Compound	Space group	Case	Theory	Remark	net spin moment at charge -1 [Bohr magnetons]
α-quartz SiO2	P3221	C on O's site next to F on O's site	hybrid DFT (HSE06)	C_O–F_O(-1) has rearranged away from the named sites	0